Q: What does r2SCAN+rVV10 give for triclinic CdN4H10S2O8 (P-1, No. 2)?
A: The elastic constant (C45) is 0.3 GPa, the elastic constant (C46) is 4.5 GPa and the elastic constant (C56) is 4.7 GPa.

Q: What does r2SCAN give for tetragonal SnPd5Sc (P4/mmm, No. 123)?
A: The elastic constant (C11) is 195 GPa, the elastic constant (C12) is 114 GPa, the elastic constant (C13) is 126 GPa, the elastic constant (C33) is 193 GPa, the elastic constant (C44) is 76.8 GPa and the elastic constant (C66) is 71.6 GPa.

Q: What does r2SCAN give for triclinic Ge7Si25 (P1, No. 1)?
A: The elastic constant (C24) is 0.0 GPa, the elastic constant (C25) is -0.1 GPa, the elastic constant (C26) is 0.0 GPa, the elastic constant (C34) is 0.0 GPa, the elastic constant (C35) is -0.1 GPa and the elastic constant (C36) is 0.1 GPa.

Task: estimate the r2SCAN result for monoclinic NiMo2P (C2/m, No. 12).
Answer: elastic constant (C46) 29.8 GPa

Task: estimate the r2SCAN result for cubic GaCuPt6 (Fm-3m, No. 225).
Answer: elastic constant (C11) 306 GPa, elastic constant (C12) 210 GPa and elastic constant (C44) 87.8 GPa

Q: What does r2SCAN give for rhombohedral In2Hf2C (R-3m, No. 166)?
A: The elastic constant (C11) is 221 GPa, the elastic constant (C12) is 54.9 GPa, the elastic constant (C13) is 48.2 GPa, the elastic constant (C33) is 259 GPa, the elastic constant (C44) is 34.8 GPa and the elastic constant (C14) is 12.8 GPa.

Task: estimate the r2SCAN+rVV10 result for monoclinic Zn2Ba2Sb3 (C2/m, No. 12).
Answer: elastic constant (C46) -2.8 GPa

Q: What does r2SCAN+rVV10 and r2SCAN give for orthorhombic SnAg2SrSe4 (I222, No. 23)?
A: The elastic constant (C11) is 92.2 GPa, the elastic constant (C12) is 38.9 GPa, the elastic constant (C13) is 30.9 GPa, the elastic constant (C22) is 46.2 GPa, the elastic constant (C23) is 28.3 GPa and the elastic constant (C33) is 49.1 GPa.

Task: estimate the r2SCAN result for Eu2MgIrO6 (P21/c).
Answer: elastic constant (C44) 82.1 GPa, elastic constant (C55) 69.2 GPa, elastic constant (C66) 67.7 GPa, elastic constant (C15) 5.4 GPa, elastic constant (C25) 5.1 GPa and elastic constant (C35) -6.2 GPa

Task: estimate the r2SCAN+U result for Mg2TaMoO6 (P21/m).
Answer: elastic constant (C46) -4.4 GPa

Task: estimate the r2SCAN result for cubic Mn2ZnS4 (Fd-3m, No. 227).
Answer: elastic constant (C11) 87.1 GPa, elastic constant (C12) 81.3 GPa and elastic constant (C44) 44.5 GPa

Q: What does r2SCAN give for orthorhombic HfPbS3 (Pnma, No. 62)?
A: The elastic constant (C11) is 40.0 GPa, the elastic constant (C12) is 19.5 GPa, the elastic constant (C13) is 19.5 GPa, the elastic constant (C22) is 113 GPa, the elastic constant (C23) is 15.4 GPa and the elastic constant (C33) is 49.3 GPa.